Calculated properties

Calculations on orthorhombic AlGaN₂(010) [wurtzite (10-10)] deposited on tetragonal Sr₄As₂O(001) with r2SCAN+rVV10 with HSE06 band edges yield a VBO (AlGaN₂ relative to Sr₄As₂O) of -0.90 eV and a CBO (AlGaN₂ relative to Sr₄As₂O) of 1.74 eV.